DFT results

1. HfRuPtZn in F4̄3m, no. 216: PBEsol+SOC plasma energy 2.4 eV, root mean square Fermi speed 0.62 ×10⁶ m/s, states of both spins at Fermi level 0.09 per eV per atom, electron phonon coupling lambda 0.06, transport electron phonon coupling 0.06, phonon energy below which half of the transport coupling lies 14 meV